1. In$_5$SnSb$_3$Te [#1]: HSE06+D3 unit cell volume (10 atoms) 339.0 Å³, volume per atom 33.90 Å³
2. PdNi$_6$Si$_4$ [#156]: MACE-MPA-0 (machine-learned potential) unit cell volume 135.9 Å³, number of atoms in the cell 11, volume per atom 12.35 Å³
3. C6H3I3 [C2/c]: HSE06+D3 unit cell volume 970.5 Å³, number of formula units Z 4, volume per atom 20.22 Å³
4. K$_3$OBr [#127]: r²SCAN+D3(BJ)-ATM unit cell volume (Z = 2) 273.8 Å³, volume per atom 27.38 Å³
5. MgSc$_2$GeO$_6$ [#14]: PET-OMAD-S (machine-learned potential) unit cell volume (20 atoms) 199.3 Å³, volume per atom 9.964 Å³
6. BaCaMg [#139]: r2SCAN meta-GGA unit cell volume 545.3 Å³, number of atoms in the cell 12
7. SnCd$_3$STe$_3$ [#6]: HSE06 hybrid DFT unit cell volume 225.8 Å³, number of formula units Z 1
8. Ca$_2$Rh$_5$GaSi$_2$ [#127]: r2SCAN meta-GGA unit cell volume (20 atoms) 315.0 Å³
9. Fe$_2$Pt$_8$CoNi$_5$ [#121]: SevenNet-l3i5 (machine-learned potential) unit cell volume (32 atoms) 425.9 Å³
10. Cs$_2$VGe$_3$O$_9$ [#176]: PBE+U unit cell volume 482.4 Å³, number of atoms in the cell 30
11. HgNp(PO$_4$)$_2$ [#12]: r2SCAN meta-GGA unit cell volume 374.9 Å³, number of formula units Z 2
12. DyTi$_2$Ir$_2$ [#139]: r2SCAN meta-GGA unit cell volume (Z = 2) 191.0 Å³
13. W2TiMoS8 [P3m1]: DFT-LDA unit cell volume 205.4 Å³, number of atoms in the cell 12
14. KSi$_2$N$_3$ [#15]: r2SCAN meta-GGA unit cell volume 1169 Å³, number of atoms in the cell 96, volume per atom 12.18 Å³
15. tetragonal yttrium lutetium phosphide (Y4LuP5) [I4/m, no. 87]: GGA-PBEsol unit cell volume (20 atoms) 432.2 Å³
16. Ga$_2$AlSbAs$_2$ [#44]: GGA-PBEsol unit cell volume (Z = 2) 297.1 Å³
17. Na$_2$Zn$_2$SbAs [#115]: MS1 unit cell volume (6 atoms) 134.6 Å³, volume per atom 22.43 Å³
18. Cs$_2$(HF$_2$)Br [#123]: r²SCAN+rVV10 unit cell volume 151.7 Å³, number of formula units Z 1
19. LiAgGa2 [Fm-3m]: GGA-PBEsol unit cell volume (16 atoms) 251.6 Å³
20. HfTaB$_2$ [#123]: r2SCAN meta-GGA unit cell volume 51.60 Å³, number of formula units Z 1, volume per atom 12.90 Å³
21. SnGe [#187]: WC unit cell volume 227.3 Å³, number of formula units Z 4
22. TaCrW$_2$C$_3$ [#160]: GGA-PBEsol unit cell volume (hexagonal axes) 226.3 Å³, number of formula units Z 3
23. rocksaline MgWN$_2$: r2SCAN meta-GGA unit cell volume (8 atoms) 77.44 Å³, volume per atom 9.680 Å³
24. Ta$_2$AuC [#194]: r2SCAN meta-GGA unit cell volume 117.8 Å³, number of atoms in the cell 8